Computed values

## PbCdSe2 in #156, external pressure of 2 GPa
HSE results
ΔV/V0: -4.742 %